Calculated properties

Within r2SCAN, Ba2Cu3P4(110) in No. 72 (P termination above Ba) is found to have a mean of the two principal surface stresses (tension positive) of 0.1 N/m.
Within r2SCAN, RhSbP(100) in No. 14 (Sb termination above Rh) is found to have a mean of the two principal surface stresses (tension positive) of 1.6 N/m.